According to r²SCAN, Nb₃V₈W (P3m1, No. 156) has a convex hull distance ΔE_hull of 7 meV atom⁻¹, a cohesive energy of 5.45 eV atom⁻¹, a density of states at the Fermi level of 0.61 per eV per atom, a bare Sommerfeld coefficient of 17.3 mJ/(mol K²), a density of 8.13 g/cm³ and a formation energy per atom including spin-orbit coupling of -0.062 eV atom⁻¹.
At the r²SCAN level, Fe₂CoRhN (P4/mmm, No. 123) shows a convex hull distance ΔE_hull of 76 meV atom⁻¹, a cohesive energy of 4.97 eV atom⁻¹, a density of states at the Fermi level of 0.54 per eV per atom, a bare Sommerfeld coefficient of 6.40 mJ/(mol K²) and a density of 8.59 g/cm³.
According to r²SCAN, Ti₃GaH (Pm-3m, No. 221) has a convex hull distance ΔE_hull of 0.0 meV atom⁻¹, a cohesive energy of 4.30 eV atom⁻¹, a density of states at the Fermi level of 0.77 per eV per atom, a bare Sommerfeld coefficient of 9.10 mJ/(mol K²) and a density of 5.43 g/cm³.
At the r2SCAN+rVV10 level, ThBi₂ (P4/nmm, No. 129) shows a convex hull distance ΔE_hull of 0.0 meV atom⁻¹, a cohesive energy of 4.51 eV atom⁻¹, a density of states at the Fermi level of 0.35 per eV per atom, a bare Sommerfeld coefficient of 2.46 mJ/(mol K²), a density of 11.34 g/cm³ and a formation energy per atom including spin-orbit coupling of -0.688 eV atom⁻¹.
At the r²SCAN level, Y₂FeC₄ (Ibam, No. 72) shows a convex hull distance ΔE_hull of 6 meV atom⁻¹, a cohesive energy of 6.54 eV atom⁻¹, a density of states at the Fermi level of 0.03 per eV per atom, a bare Sommerfeld coefficient of 0.42 mJ/(mol K²) and a density of 5.19 g/cm³.
At the r²SCAN level, Y6SnAs2S3 (C2/m) shows a convex hull distance ΔE_hull of 44 meV atom⁻¹, a cohesive energy of 5.42 eV atom⁻¹, a density of states at the Fermi level of 0.31 per eV per atom, a bare Sommerfeld coefficient of 8.8 mJ/(mol K²), a density of 5.20 g/cm³ and a formation energy per atom including spin-orbit coupling of -1.875 eV atom⁻¹.
At the r²SCAN level, Mg4PdCu3 (P4/mmm) shows a convex hull distance ΔE_hull of 48 meV atom⁻¹, a cohesive energy of 3.06 eV atom⁻¹, a density of states at the Fermi level of 0.30 per eV per atom, a bare Sommerfeld coefficient of 5.60 mJ/(mol K²) and a density of 5.33 g/cm³.
According to r²SCAN, La₂Pt₂Sn (P4/mbm, No. 127) has a convex hull distance ΔE_hull of 15 meV atom⁻¹, a cohesive energy of 5.69 eV atom⁻¹, a density of states at the Fermi level of 0.45 per eV per atom, a bare Sommerfeld coefficient of 5.35 mJ/(mol K²), a density of 10.55 g/cm³ and a formation energy per atom including spin-orbit coupling of -1.154 eV atom⁻¹.
At the r²SCAN level, Y4Ir3Ga16 (P4/mmm) shows a convex hull distance ΔE_hull of 0.0 meV atom⁻¹, a cohesive energy of 4.29 eV atom⁻¹, a density of states at the Fermi level of 0.14 per eV per atom, a bare Sommerfeld coefficient of 7.8 mJ/(mol K²), a density of 8.20 g/cm³ and a formation energy per atom including spin-orbit coupling of -0.666 eV atom⁻¹.
At the r²SCAN level, AmSF (P4/nmm, No. 129) shows a convex hull distance ΔE_hull of 8 meV atom⁻¹, a cohesive energy of 4.94 eV atom⁻¹, a density of states at the Fermi level of 0.76 per eV per atom, a bare Sommerfeld coefficient of 5.34 mJ/(mol K²), a density of 9.25 g/cm³ and a formation energy per atom including spin-orbit coupling of -2.948 eV atom⁻¹.
According to r²SCAN, TmRuGe (Pnma, No. 62) has a convex hull distance ΔE_hull of 0.0 meV atom⁻¹, a density of states at the Fermi level of 0.74 per eV per atom, a bare Sommerfeld coefficient of 5.25 mJ/(mol K²) and a density of 10.53 g/cm³.
According to r²SCAN, Ba₆Au₂Al (Immm, No. 71) has a convex hull distance ΔE_hull of 39 meV atom⁻¹, a cohesive energy of 2.92 eV atom⁻¹, a density of states at the Fermi level of 0.77 per eV per atom, a bare Sommerfeld coefficient of 16.29 mJ/(mol K²), a density of 5.46 g/cm³ and a formation energy per atom including spin-orbit coupling of -0.401 eV atom⁻¹.
According to r²SCAN, Sc₄GeTeSe₂ (P2/m, No. 10) has a convex hull distance ΔE_hull of 37 meV atom⁻¹, a cohesive energy of 4.92 eV atom⁻¹, a density of states at the Fermi level of 0.40 per eV per atom, a bare Sommerfeld coefficient of 7.60 mJ/(mol K²), a density of 5.10 g/cm³ and a formation energy per atom including spin-orbit coupling of -1.501 eV atom⁻¹.
According to r²SCAN, Y₂IrAgC (P4/mmm, No. 123) has a convex hull distance ΔE_hull of 0.0 meV atom⁻¹, a cohesive energy of 5.79 eV atom⁻¹, a density of states at the Fermi level of 0.29 per eV per atom, a bare Sommerfeld coefficient of 3.45 mJ/(mol K²), a density of 8.40 g/cm³ and a formation energy per atom including spin-orbit coupling of -0.616 eV atom⁻¹.
According to r²SCAN, Tc₂Al (I4/mmm, No. 139) has a convex hull distance ΔE_hull of 0.0 meV atom⁻¹, a cohesive energy of 5.83 eV atom⁻¹, a density of states at the Fermi level of 0.57 per eV per atom, a bare Sommerfeld coefficient of 4.05 mJ/(mol K²) and a density of 8.87 g/cm³. Experimentally, it has a density of 8.895 g/cm³ (X-ray).
At the r²SCAN level, Ti₄Al₃ (P6/mmm, No. 191) shows a convex hull distance ΔE_hull of 5 meV atom⁻¹, a cohesive energy of 4.61 eV atom⁻¹, a density of states at the Fermi level of 0.51 per eV per atom, a bare Sommerfeld coefficient of 8.40 mJ/(mol K²) and a density of 4.00 g/cm³.
According to r²SCAN, Co₂NiInN (P4/mmm, No. 123) has a convex hull distance ΔE_hull of 71 meV atom⁻¹, a cohesive energy of 4.28 eV atom⁻¹, a density of states at the Fermi level of 0.44 per eV per atom, a bare Sommerfeld coefficient of 5.20 mJ/(mol K²) and a density of 9.03 g/cm³.
According to r²SCAN, Ti₆Pd₅Pt (Cmmm, No. 65) has a convex hull distance ΔE_hull of 26 meV atom⁻¹, a cohesive energy of 5.15 eV atom⁻¹, a density of states at the Fermi level of 0.78 per eV per atom, a bare Sommerfeld coefficient of 22.2 mJ/(mol K²), a density of 9.10 g/cm³ and a formation energy per atom including spin-orbit coupling of -0.623 eV atom⁻¹.
At the r²SCAN level, MgRuIn (Cmcm) shows a convex hull distance ΔE_hull of 90 meV atom⁻¹, a cohesive energy of 3.56 eV atom⁻¹, a density of states at the Fermi level of 0.43 per eV per atom, a bare Sommerfeld coefficient of 3.03 mJ/(mol K²) and a density of 7.58 g/cm³.
According to r²SCAN, Pt₂B (Fddd, No. 70) has a convex hull distance ΔE_hull of 16 meV atom⁻¹, a cohesive energy of 6.12 eV atom⁻¹, a density of states at the Fermi level of 0.26 per eV per atom, a bare Sommerfeld coefficient of 1.86 mJ/(mol K²), a density of 16.93 g/cm³ and a formation energy per atom including spin-orbit coupling of -0.238 eV atom⁻¹.
According to r²SCAN, BaAu2As2 (C2/m) has a convex hull distance ΔE_hull of 90 meV atom⁻¹, a cohesive energy of 3.51 eV atom⁻¹, a density of states at the Fermi level of 0.17 per eV per atom, a bare Sommerfeld coefficient of 1.95 mJ/(mol K²), a density of 9.67 g/cm³ and a formation energy per atom including spin-orbit coupling of -0.583 eV atom⁻¹.
At the r²SCAN level, BaMgIrGa₂ (P4/mmm, No. 123) shows a convex hull distance ΔE_hull of 1 meV atom⁻¹, a cohesive energy of 3.86 eV atom⁻¹, a density of states at the Fermi level of 0.46 per eV per atom, a bare Sommerfeld coefficient of 5.35 mJ/(mol K²), a density of 6.92 g/cm³ and a formation energy per atom including spin-orbit coupling of -0.542 eV atom⁻¹.
According to r2SCAN+rVV10, AuTeSe (P3m1) has a convex hull distance ΔE_hull of 72 meV atom⁻¹, a cohesive energy of 3.03 eV atom⁻¹, a density of states at the Fermi level of 0.42 per eV per atom, a bare Sommerfeld coefficient of 2.97 mJ/(mol K²), a density of 9.66 g/cm³ and a formation energy per atom including spin-orbit coupling of -0.030 eV atom⁻¹.
At the r²SCAN level, Ca₃Au₉Al₂ (Immm, No. 71) shows a convex hull distance ΔE_hull of 59 meV atom⁻¹, a cohesive energy of 3.77 eV atom⁻¹, a density of states at the Fermi level of 0.29 per eV per atom, a bare Sommerfeld coefficient of 9.4 mJ/(mol K²), a density of 11.3 g/cm³ and a formation energy per atom including spin-orbit coupling of -0.614 eV atom⁻¹.